r2SCAN+rVV10 run on nickel scandium thorium nitride (NiScThN₃) (space group No. 44) finished: unit-cell volume (12 atoms) = 148.9 Å³, volume per atom = 12.41 Å³
SevenNet-0 (machine-learned potential) run on RbAgC2 (space group P4/mmm) finished: unit-cell volume = 112.3 Å³, number of formula units Z = 1
HSE run on Rh-Pd compound RhPd₃ (space group No. 65) finished: unit-cell volume = 116.1 Å³, number of atoms in the cell = 8
r2SCAN+rVV10 run on thortveitite-type In₂Ge₂O₇ finished: unit-cell volume = 282.9 Å³, number of formula units Z = 2, volume per atom = 12.86 Å³
r²SCAN run on Tb2CH2 (space group P-3m1) finished: unit-cell volume = 70.90 Å³, number of formula units Z = 1, volume per atom = 14.18 Å³
MACE-MPA-0 (machine-learned potential) run on magnesium cadmium selenide (MgCd₃Se₄) (space group No. 115) finished: unit-cell volume = 235.7 Å³, number of atoms in the cell = 8, volume per atom = 29.46 Å³
GGA-PBEsol run on FeSi-type ReSi finished: unit-cell volume (Z = 4) = 107.7 Å³, volume per atom = 13.46 Å³
GGA-PBEsol run on Mg2HgZnS4 (space group I-42m) finished: unit-cell volume = 356.1 Å³, number of formula units Z = 2
r²SCAN run on cubic diamond (C) finished: unit-cell volume (8 atoms) = 45.24 Å³
r2SCANh run on cesium zinc arsenide (Cs₄ZnAs₂) (space group No. 166) finished: unit-cell volume (hexagonal axes, 21 atoms) = 963.9 Å³
PET-OMat-S (machine-learned potential) run on cubic perovskite BaCrO₃ (remark: not the ground state) finished: unit-cell volume (Z = 1) = 63.16 Å³, volume per atom = 12.63 Å³
r²SCAN run on strontium antimonide (SrSb) (space group No. 189) finished: unit-cell volume (12 atoms) = 452.4 Å³, volume per atom = 37.70 Å³
PET-OMat (a learned potential that was trained on PBE), at its own relaxed structure and not DFT's run on L12 NbRh₃ finished: unit-cell volume (4 atoms) = 59.24 Å³
rSCAN run on Nb-Ag compound NbAg (space group No. 221) finished: unit-cell volume (2 atoms) = 35.61 Å³
r²SCAN run on tantalum niobium nitride (TaNb₂N₃) (space group No. 187) finished: unit-cell volume = 64.99 Å³, number of atoms in the cell = 6
r²SCAN run on KAg₂PCl₆ (space group No. 146) finished: unit-cell volume (hexagonal axes) = 831.4 Å³, number of atoms in the cell = 30